First-principles data

According to r2SCAN meta-GGA, Sc4TiO8 (Amm2) has an electronic dielectric constant of 4.19, a lowest zone-centre optical mode frequency of 60 cm^-1, a highest phonon frequency at Γ with the non-analytical term correction of 822 cm^-1 and a mean polar phonon frequency of 121 cm^-1.

At the r²SCAN and HSE06 level, Gd(SeO3)Cl (Pnma) shows an electronic dielectric constant of 3.09, an ε_0 − ε_∞ of 5.56, an optical refractive index of 1.76, a Δn of 0.099, a below-gap reflectance of 0.075 and an electronic polarizability of 11.3 Å³ per formula unit.

According to r2SCAN meta-GGA, La2Si3O9 (P63/m) has an electronic dielectric constant of 2.98, an ε_0 − ε_∞ of 6.15, an optical refractive index of 1.73, a Δn of 0.010, a below-gap reflectance of 0.071 and an electronic polarizability of 19.2 Å³ per formula unit.

According to r²SCAN and r²SCAN+rVV10, Zn2TeSe (I-42d) has an electronic dielectric constant of 7.20, an ε_0 − ε_∞ of 2.79, an optical refractive index of 2.68, a Δn of 0.012, a below-gap reflectance of 0.209 and an electronic polarizability of 16.2 Å³ per formula unit.